DFT results

* (001)-oriented α-TiNI surface, I termination above Ti: r2SCAN+rVV10 Δz of surface I (positive away from the slab center) 0.00 Å
* (001)-oriented LiPrO2 surface [P21/c], O termination above LiPrO: r²SCAN Δz of surface O (positive away from the slab center) -0.05 Å
* (101)-oriented Co2B surface [I4/mcm], Co termination above B: r²SCAN Δz of surface Co (positive away from the slab center) -0.06 Å
* (011)-oriented Nb3B4 surface [Immm], half a plane of Nb termination above Nb and B: r²SCAN Δz of surface Nb (positive away from the slab center) -0.21 Å
* (110)-oriented CuAu3 surface [Pm-3m], half a plane of CuAu termination above 2 Au: r²SCAN Δz of surface Cu (positive away from the slab center) -0.43 Å, Δz of surface Au (positive away from the slab center) -0.30 Å
* (001)-oriented TiCuSi surface [Pnma], Ti termination above Si: r²SCAN Δz of surface Ti (positive away from the slab center) -0.12 Å
* Ba2WO5 [Pnma], (001) surface, ending in Ba over O: r²SCAN Δz of surface Ba (positive away from the slab center) -0.19 Å
* (10-1)-oriented KMnF4·H2O surface [C2/c], H termination above HO: r2SCAN+U Δz of surface H (positive away from the slab center) -0.04 Å
* (110)-oriented Cs2CoF6 surface [Fm-3m], 2 F termination above Cs2CoF2: r2SCAN+U Δz of surface F (positive away from the slab center) -0.13 Å
* (0001)-oriented β-As2Te3 surface, Te termination above As: r2SCAN+rVV10 Δz of surface Te (positive away from the slab center) -0.01 Å
* LaRh2Si2N [I4/mmm], (103) surface, ending in half a plane of N over Rh: r²SCAN Δz of surface N (positive away from the slab center) -0.68 Å
* (101)-oriented BaHo2PdO5 surface [P4/mbm], Ho termination above O: r²SCAN Δz of surface Ho (positive away from the slab center) -0.31 Å
* (10-2)-oriented BiScSe3 surface [P21/m], Se termination above BiSe, Sc and Se: r2SCAN+rVV10 Δz of surface Se (positive away from the slab center) 0.27 Å
* GdAlO3 perovskite [Pnma], (001) surface, ending in 2 O over O: r²SCAN Δz of surface O (positive away from the slab center) -0.21 Å
* (110)-oriented CsCl-type MgPd surface, MgPd termination above MgPd: r²SCAN Δz of surface Mg (positive away from the slab center) 0.10 Å, Δz of surface Pd (positive away from the slab center) -0.17 Å
* (100)-oriented GdRh2 surface [Fd-3m], half a plane of Rh termination above Gd: r²SCAN Δz of surface Rh (positive away from the slab center) -0.20 Å
* (0001)-oriented In6MoO12 surface [R-3], 3 O termination above 3 O and 3 In: r²SCAN Δz of surface O (positive away from the slab center) 0.02 Å
* (010)-oriented Mg2GaSbN4 surface [Pmn21], Mg2N2 termination above GaSbN2: r²SCAN Δz of surface N (positive away from the slab center) -0.01 Å, Δz of surface Mg (positive away from the slab center) -0.20 Å
* hieratite (K2SiF6), (110) surface plane, 2 F termination above K2SiF2: r²SCAN Δz of surface F (positive away from the slab center) -0.12 Å
* (10-1)-oriented Pt6Si5 surface [P21/m], Pt (out of PtSi) termination above PtSi, Si (out of PtSi) and PtSi: r²SCAN Δz of surface Pt (positive away from the slab center) -0.20 Å
* YCo2AsN [Cmcm], (001) surface, ending in half a plane of YAs over Co: r²SCAN Δz of surface Y (positive away from the slab center) -0.16 Å, Δz of surface As (positive away from the slab center) 0.22 Å
* (130)-oriented Sc7GeS5 surface [Cmcm], ScGe termination above 2 Sc and 2 S: r²SCAN Δz of surface Ge (positive away from the slab center) 0.02 Å, Δz of surface Sc (positive away from the slab center) -0.30 Å
* (100)-oriented tetragonal KBH4 surface, H termination above KBH2: r²SCAN Δz of surface H (positive away from the slab center) -0.07 Å
* Ba2BiSbO6 [C2/m], (001) surface, ending in half a plane of Bi over O: r²SCAN Δz of surface Bi (positive away from the slab center) -0.22 Å
* Fe2Al [P-3m1], (0001) surface, ending in half a plane of Al over Fe: r²SCAN Δz of surface Al (positive away from the slab center) -0.12 Å
* (001)-oriented La2RhGa surface [P21/m], La termination above Ga: r²SCAN Δz of surface La (positive away from the slab center) -0.10 Å
* Zn2SnSiAs4 [I-42m], (101) surface, ending in half a plane of Sn over As: r²SCAN Δz of surface Sn (positive away from the slab center) -0.54 Å
* (021)-oriented ZnPt2AuO6 surface [Cmmm], 2 O termination above O: r²SCAN Δz of surface O (positive away from the slab center) -0.06 Å
* (0001)-oriented ilmenite NiTiO3 surface [R-3], Ni termination above 3 O: r2SCAN+U Δz of surface Ni (positive away from the slab center) -0.51 Å
* (100)-oriented LaPd2Al2 surface [P4/nmm], LaPd2Al2 termination above LaPd2Al2: r²SCAN Δz of surface La (positive away from the slab center) -0.19 Å
* alpha-SnS [Pnma], (100) surface, ending in Sn over S: r2SCAN+rVV10 Δz of surface Sn (positive away from the slab center) -0.03 Å
* (221)-oriented Zr8C3N2 surface [C2/m], Zr8C3N2 termination above Zr8C3N2: r²SCAN Δz of surface N (positive away from the slab center) 0.03 Å, Δz of surface C (positive away from the slab center) 0.05 Å